| Crystal | Space group | Theory | Result |
|---|---|---|---|
| Cd5ZnO6 | Cm | DFT-PBEsol | volume of the unit cell 347.9 Å³; number of atoms in the cell 24 |
| In$_3$Ga$_3$AlAs$_7$ | R3m | SevenNet-l3i5 (machine-learned potential) | unit-cell volume (hexagonal axes, Z = 3) 1103 Å³ |